According to DFT-r2SCAN, monoclinic ScTaCoSi2 in C2/m, monoclinic has a minimum first-shell coordination distance d_min of Sc of 2.628 Å and a largest Sc–ligand distance in the first coordination shell of 3.381 Å.